First-principles data

* pyrochlore praseodymium ruthenate: r2SCAN (remark: 4f levels left out) E_hull 12 meV/atom, ρ_calc 6.96 g cm⁻³, M_tot (excl. 4f) 0.00 μB per formula unit
* BaCd2CoF8 (space group #10): HSE06 calculated band gap Eg 3.60 eV
* In4Sb3P (space group #25): r2SCAN+rVV10 G-modulus 24 GPa, Young's modulus of elasticity 63 GPa
* Mn3Fe (space group #71): r2SCAN bulk modulus B0 90 GPa
* Zr6OsNi (space group I4/mmm): WC calculated band gap Eg 0.00 eV
* Pb4Cd2S3Se3 (space group C2/m), +1.5% uniaxial strain along [010]: GLLB-SC calculated min. direct gap 1.127 eV
* Ba3Si6O12N2 (space group #147): HSE06 calculated band gap Eg 6.35 eV; vs experiment: optical gap = 5.25 eV (powder, Tauc plot with exponent 1/2, diffuse reflectance)
* TlHF3 (space group #15): r2SCAN energy spacing of the two uppermost valence bands 1.49 eV